DFT results

compound; space group; system; functional; remark; result
RbCO2N5; Cc; -; DFT (r2SCAN); -; "electron Fröhlich coupling constant 18.4; hole Fröhlich coupling constant 25.4; mean longitudinal optical phonon energy 18 meV"
A15 V3Ir; Pm-3n; -; PBEsol+SOC; -; phonon energy at 50% accumulation of the 77 K electrical resistivity 23 meV
Mg12In3Al; P4/mmm; -; DFT (r2SCAN); -; ΔH_f -0.08 eV/atom
LiCdPSe4; I-4; -; DFT-PBEsol; -; "harmonic average of the effective mass of holes over crystal directions 0.735 mₑ; G_Hill 8.05 GPa; polycrystalline Young's modulus (Hill) 21.56 GPa; elastic stiffness constant C11 32.19 GPa; elastic stiffness constant C12 13.83 GPa"
Sr3AsFBr2; P4/mmm; -; DFT (r2SCAN); -; "mass per unit volume 3.770 g cm⁻³; mean nearest-neighbour (NN) spacing 3.003 angstrom; a 6.006 angstrom; c-axis length 6.308 angstrom; mean distance d_avg of the 4 nearest atoms from the F site 3.003 angstrom"
YMg2Co9; R-3m; -; DFT (r2SCAN); -; "saturation magnetic polarisation J_s 1.02 T; P(E_F) -54 %"
CrCo4Ni; P4/mmm; -; DFT (r2SCAN); -; "C11 410 GPa; C12 79.4 GPa; C13 175 GPa; C33 272 GPa; C44 158 GPa; C66 43.1 GPa"
Au2O(SeO3)2; Pba2; -; r²SCAN+SOC; "The undoped crystal's own electrons and holes change the coefficient by 10 μV/K or more up to 10¹⁸ per cm³ at 900 K, and the second set's often at heavier doping and lower temperature too. Those values hang on the gap, and on giving electrons and holes the same relaxation time. r2SCAN usually makes a gap too narrow. HSE06 gives these bands a gap of 3.03 eV; The holes are so heavy that they may hop rather than move in bands, which the calculation assumes"; S (undoped, τ ∝ 1/DOS, 900 K) -943 μV/K
CoTiO3; R-3; (10-14) surface, ending in O over 2 O, from the bulk band edges; r²SCAN+U; -; E_vac − E_VBM 6.79 eV
Co5Ni3Al18; Cm; -; DFT (r2SCAN); -; resistivity × MFP, worst axis 51.0 ×10⁻¹⁶ Ω m²
Sc6W3Sn2C6; P-31m; -; DFT (r2SCAN); -; "mass per unit volume 7.21 g cm⁻³; energy above the convex hull of competing phases 55 meV atom⁻¹; energy of cohesion 6.44 eV/atom; DOS at the Fermi level 0.30 per eV per atom"
LaB6; Pm-3m; -; DFT (r2SCAN); -; "reflection dip wavelength λ_dip 670 nm; reflectivity at the dip 4 %"
BaIn2Te4; P4/nbm; -; r²SCAN+rVV10; -; "mean on-site force constant Φ_ii of Ba 48 N/m; mean on-site force constant Φ_ii of In 114 N/m; mean on-site force constant Φ_ii of Te 83 N/m"
RuO2F2; P4_12_12; -; DFT (r2SCAN); -; "nearest-neighbour Ru–O distance 1.83 angstrom; nearest-neighbour Ru–F distance 1.87 angstrom"
HgZn4Te5; R3m; at 2 GPa; DFT (r2SCAN); without LO-TO splitting; ω_max(Γ) 204 cm⁻¹
interface between In3Zr and amorphous HfO2; -; -; r²SCAN with HSE06 band edges; "a learned potential made the glass; doubtful"; φ_Bp 3.98 eV
Ba2CaCuSb2F14; C2/c; -; r²SCAN+U; -; "hull distance 68 meV atom⁻¹; mass per unit volume 4.75 g cm⁻³; SOC-corrected formation energy -3.156 eV/atom"
LaNiCu11; C2/m; -; DFT (r2SCAN); -; "V_zz(La) -1.03 ×10²¹ V/m²; La-site field-gradient asymmetry parameter 0.66; magnitude of the La quadrupole coupling constant 5.14 MHz; frequency of the uppermost La NQR line 1.05 MHz; V_zz(Ni) 4.18 ×10²¹ V/m²; Ni-site field-gradient asymmetry parameter 0.45"
HfZrTiPd4As4; Pm; CB electrons; HSE06+SOC; -; "Seebeck coefficient α for a doping density of 1e+18/cm³ at 900 K 11 μV/K; Seebeck coefficient α for a doping density of 1e+19/cm³ at 900 K 10 μV/K; Seebeck coefficient α for a doping density of 1e+20/cm³ at 900 K 2 μV/K; Seebeck coefficient α for a doping density of 1e+21/cm³ at 900 K -38 μV/K"
Ta3NbCo2; Fmm2; -; DFT (r2SCAN); -; "average partial charge on tantalum by Bader partitioning 0.62 e; average partial charge on niobium by Bader partitioning 0.71 e; average partial charge on cobalt by Bader partitioning -1.28 e"
AuGe3Te4; Amm2; -; r²SCAN+rVV10; -; "elastic shear modulus 22.7 GPa; Young modulus 60.4 GPa; lateral contraction ratio ν 0.33; mass per unit volume 7.66 g cm⁻³; B 58.3 GPa; universal anisotropic index 1.8"
Ca7Bi3O2; Cmmm; -; r²SCAN+rVV10; -; "mass per unit volume 5.30 g cm⁻³; energy above the convex hull of competing phases 114 meV atom⁻¹; energy of cohesion 4.10 eV/atom; DOS at the Fermi level 0.32 per eV per atom"
Na2TlInBr4; P2/m; -; DFT (LDA); -; softest optical mode frequency at q = 0 (negative if unstable) 26.96 cm⁻¹
BaRhZn3; C2/m; -; DFT (r2SCAN); -; "plasma energy 3.38 eV; RMS Fermi velocity 4.28 ×10⁵ m/s; ρλ 20.6 ×10⁻¹⁶ Ω m²; lowest Drude plasma frequency 2.25 eV; maximum plasma frequency 4.24 eV; ρ × λ (best axis) 15.0 ×10⁻¹⁶ Ω m²"